Simulation summary

LDA gives SrSiO3 (P212121) a calculated E$_g$ of 4.6 eV.

HSE06 gives layered perovskite La$_2$Ti$_2$O$_7$ (P2$_1$, no. 4) a calculated E$_g$ of 4.5 eV. When it is measured, the band gap is 3.8 eV (monoclinic perovskite).